DFT results

CaHgGe (P6₃mc) / r2SCAN / absorptive part of the interband relative permittivity at 3 eV: 15 / absorptive part of the interband relative permittivity at 5 eV: 5.6
La₂PtSi₃ (Fmmm) / r2SCAN / absorptive part of the interband relative permittivity at 3 eV: 14 / absorptive part of the interband relative permittivity at 5 eV: 9.4
Y₂Pt₃AuGe₄ (P4̄m2) / r2SCAN / absorptive part of the interband relative permittivity at 3 eV: 12 / absorptive part of the interband relative permittivity at 5 eV: 7.6
Ga₆AlSn (P4/mmm) / r2SCAN / absorptive part of the interband relative permittivity at 3 eV: 6.2 / absorptive part of the interband relative permittivity at 5 eV: 1.1